[LDA] hexagonal ZrP (space group P63/mmc): formation energy = -1.51 eV per atom
[r2SCAN+rVV10 with HSE06 band edges] cubic SiC2N4(110)/orthorhombic Ca3GeO(001) heterojunction: VBO (SiC2N4 − Ca3GeO) = -3.12 eV, CBO (SiC2N4 − Ca3GeO) = 1.83 eV
[r2SCAN+rVV10] rhombohedral PbAt2 (space group R-3m): electric field gradient Vzz at Pb = -0.44 ×10²¹ V/m², (Vxx − Vyy)/Vzz at the Pb site = 0.00, electric field gradient Vzz at At = 11.0 ×10²¹ V/m², (Vxx − Vyy)/Vzz at the At site = 0.00
[r2SCAN] SrPdO(AsO4) (space group C2/c): calculated density = 5.13 g cm⁻³